Calculated properties

crystal	symmetry	theory	volume of the conventional unit cell [Å³]	number of formula units Z	volume per atom [Å³]
trigonal Ga$_4$NPAs$_2$	P3m1, #156	r²SCAN	153.5	1	19.19